First-principles data

With r2SCAN, we obtain for Li4GeO4 (#63) a total magnetic moment per formula unit of 0.00 μB.

With r2SCAN, we obtain for ScHf6N (#15) a magnetic moment per formula unit of 0.00 μB.

With r2SCAN, we obtain for KPtP (P213) a total spin moment of 0.00 μB per formula unit.

Calculations on KTi4SiO2Te2 (P4/mmm) with r2SCAN yield a net moment of 0.00 μB/formula unit.

With r2SCAN, we obtain for Cu72AgSi23 (P-6m2) a net magnetic moment of 0.00 μB per formula unit.

With r2SCAN, we obtain for Ba2ZnGe3 (Fmmm) a total magnetic moment of 0.00 μB per formula unit.

With r²SCAN+U, we obtain for FeTiIrO6 (#163) a magnetic moment of 3.00 μB per formula unit.

With HLE17, we obtain for YCuF6 (R-3) (remark: other calculations of this phase find no net moment) a total magnetic moment per formula unit of 2.00 μB.

Calculations on Ba2NiN2 (I4/mmm) with r²SCAN+rVV10 (remark: other calculations of this phase find no net moment) yield a magnetic moment of 2.0 μB/formula unit.

With r²SCAN+rVV10, we obtain for B1 CaTe a net moment per formula unit of 0.00 μB.

Calculations on Fe6NiPtN2 (#225) with LDA (remark: another spin order may be lower) yield a magnetic moment of 15.97 μB per formula unit.

With HISS, we obtain for Mn2CoZn (P4mm) a total moment μ_tot of 9.01 μB per formula unit.